We ran r²SCAN+U shifted to the HSE06 gap on triclinic Fe3P4O14 (P1, no. 1) and found that its theoretical absorption edge offset above Eg is 0.06 eV, its direct optical absorption onset E_onset at 10 μm⁻¹ is 3.53 eV, its direct absorption coefficient at 589 nm is 1.1 per μm and its limiting efficiency of a 0.5-micrometre-thick solar cell based on the direct absorption spectrum is 12.4 %.
When hexagonal Hg2Ac (P6/mmm, no. 191) is calculated with r2SCAN meta-GGA, the ΔHf is -0.6 eV atom⁻¹.
We ran DFT (PBEsol) on chalcopyrite CuBSe2 and found that its lowest q = 0 optical phonon frequency ν_opt (minus sign if imaginary) is 73.02 cm-1, its average κL at 300 K is 8.633 W m-1 K-1, its κL perpendicular to c at 300 K is 8.419 W m-1 K-1, its κL,c(300 K) is 9.062 W m-1 K-1 and its isotropic average of the lattice thermal conductivity tensor at 300 K in the absence of isotopic disorder is 8.977 W m-1 K-1.
We ran r²SCAN+rVV10 on Bi2Sn2Te2S3 (P-3m1) and found that its nearest-neighbour Sn–S distance is 2.90 angstrom, its nearest-neighbour Bi–S distance is 3.01 angstrom and its nearest-neighbour Bi–Te distance is 3.02 angstrom.
When tetragonal CaNa2SiSe4 (I-42m, no. 121) is calculated with N12, the lowest q = 0 optical phonon frequency ν_opt (minus sign if imaginary) is 61.05 cm-1, the mean high-frequency relative permittivity is 5.582, the zero-frequency electronic refractive index (directional average) is 2.362 and the double refraction (ne − no) is 0.074.
We ran the study of adsorption in HSE06 (starting from r²SCAN's structures) on the (010) surface of CaAl2O4 (P21/m) (slab: large) (remark: at this coverage) and found that its HSE06-calculated hydrogen adsorption energy ΔE_H is 1.71 eV.
When monoclinic Np2NaCs3Se6 (C2/m, no. 12) is calculated with r²SCAN+rVV10, the hole effective mass along b is 9.0 m₀ and the a-axis hole effective mass is 17 m₀.
We ran r2SCAN meta-GGA on K5AuI3Br (Cm) and found that its orientationally averaged effective hole mass (harmonic average) is 5.239 m₀, its maximum phonon frequency at Γ (simulation cell) is 131.6 cm-1 and its K5AuI4–K5AuBr4 mixing energy (C2/m endmembers as reference) is 3.968 meV per atom.